DFT-r2SCAN gives BiScS₃ (R3c) (remark: without LO-TO splitting) a highest-frequency Γ mode without LO–TO splitting of 341 cm⁻¹.
DFT-r2SCAN gives Ba3MgTa2O9 (P-3m1) an electronic contribution to the dielectric constant of 4.25, an ionic dielectric constant ε_ion of 23.7, an index of refraction (n) of 2.06, a double refraction of 0.024, an optical reflectivity at photon energies below E_g of 0.120 and an α_e of 25.5 Å³ per formula unit.